With PBEsol, we obtain for La2Co3Ga [R-3m] an electronic density of states near the Fermi level (within about 0.2 eV) of 0.666 states/eV per atom.
With PET-MAD-S 1.6 (machine-learned potential), we obtain for Na substituting for Si (6-fold site) in Pt2Si3 [P63/mmc] (1 in 18) a substitution energy E<sub>sub</sub> of -0.16 eV.
With r2SCAN, we obtain for LaNiCu<sub>2</sub> [#160] an E<sub>f</sub> of -0.18 eV atom⁻¹.
With SCAN, we obtain for NiPtAl2 [P4/mmm] an electronic density of states near the Fermi level (within about 0.2 eV) of 0.411 states/eV per atom and an avg. Fermi velocity v<sub>F</sub> of 6.607 10⁵ m/s.
Calculations on CdZn<sub>7</sub>Te<sub>8</sub> [#156] with PBEsol yield an electron effective mass m* of 0.08 m₀.
Calculations on MgAg<sub>2</sub>Sn [#123] with r2SCAN yield a compression modulus of 72 GPa.
Calculations on Sr3V2O6 [P-1] with r²SCAN+U yield a mean Bader effective charge Q<sub>B</sub> of Sr of 1.57 e, a mean Bader effective charge Q<sub>B</sub> of V of 1.84 e and a mean Bader effective charge Q<sub>B</sub> of O of -1.40 e.
Calculations on Cu<sub>3</sub>NiSe<sub>4</sub> [#215] with HSE06 yield a calculated E<sub>g</sub> of 0.00 eV.